Calculated properties

## 3R-tantalum(IV) selenide (space group R3m)
r²SCAN+rVV10 results
cell volume V (hexagonal axes): 201.2 Å³
number of formula units Z: 3

## cubic CuZn₃Te₄ (space group P-43m)
HSE06 results
cell volume V (Z = 1): 223.9 Å³

## cubic Zr₃Pt₃Sb₄ (space group I-43d)
r²SCAN results
cell volume V (40 atoms): 843.2 Å³

## tetragonal CsRb₂PO₄ (space group I-42m)
GGA-PBEsol results
cell volume V (Z = 2): 322.3 Å³

## Ba3Ag2 (space group I4/mmm)
r²SCAN+rVV10 results
cell volume V: 386.3 Å³
number of atoms in the cell: 10

## tetragonal iron trialuminide (space group P4₂/mnm)
r²SCAN results
cell volume V (Z = 4): 243.8 Å³
volume per atom: 15.24 Å³

## monoclinic BaMg₃GaAlGe₂O₁₀Cl₂ (space group P2₁)
HSE06 results
cell volume V (40 atoms): 550.4 Å³
volume per atom: 13.76 Å³

## CaTi2O4-type magnesium chromite
MS2 results
cell volume V: 260.1 Å³
number of formula units Z: 4

## TaAsSeS (space group R-3m)
r²SCAN results
cell volume V (hexagonal axes): 562.3 Å³
number of formula units Z: 6

## trigonal Ba₃Cu₂Zn₂Sb₄ (space group P-3m1)
r²SCAN+rVV10 results
cell volume V (11 atoms): 315.1 Å³

## tetragonal CoCuBe (space group P4/mmm)
GGA-PBEsol results
cell volume V (6 atoms): 57.12 Å³

## tetragonal Pt₈Zr (space group I4/mmm)
PET-MAD-S 1.6 (machine-learned potential) results
cell volume V (18 atoms): 283.9 Å³

## monoclinic Cd₂Zn₂Se₃Te (space group Cm)
SevenNet-0 (machine-learned potential) results
cell volume V: 449.9 Å³
number of formula units Z: 2

## TiGe (space group P63/mmc)
vdW-DF-C09 results
cell volume V (Z = 2): 70.69 Å³

## monoclinic RbKCd₂As₂ (space group C2/m)
HSE12 results
cell volume V: 376.7 Å³
number of formula units Z: 2

## tetragonal Zr₄OsCu (space group I422)
r²SCAN results
cell volume V (Z = 2): 235.3 Å³

## orthorhombic CaAg₂Zn₃ (space group Cmmm)
r²SCAN results
cell volume V: 222.4 Å³
number of atoms in the cell: 12

## cubic WAl₃ (space group Pm-3m)
HISS+SOC results
cell volume V: 59.41 Å³
number of formula units Z: 1

## monoclinic Pb₇SnS₆Se₂ (space group P2/m)
HSE06 results
cell volume V (Z = 1): 432.0 Å³

## rhombohedral RbLiBe₂Br₆ (space group R-3)
r²SCAN+rVV10 results
cell volume V (hexagonal axes, 30 atoms): 915.0 Å³

## CsMgAuSe2 (space group Cmme)
r²SCAN results
cell volume V (20 atoms): 604.6 Å³

## CsSmCdSe3 (space group Cmcm)
r²SCAN+rVV10 results
cell volume V: 763.4 Å³
number of formula units Z: 4
volume per atom: 31.81 Å³

## CeMg2Si2-type BaPd₂As₂
r²SCAN results
cell volume V (Z = 1): 111.4 Å³
volume per atom: 22.28 Å³

## triclinic CsBeBN₂ (space group P1)
r²SCAN+rVV10 results
cell volume V: 283.2 Å³
number of formula units Z: 4